Cu4Co8Sn3Si (#166) | r²SCAN | DOS within ~0.4 eV of E_F: 0.918 states/eV per atom | spin polarization near the Fermi level: -54.19 % | maximum spin magnetic moment on a single atom: 1.156 Bohr magnetons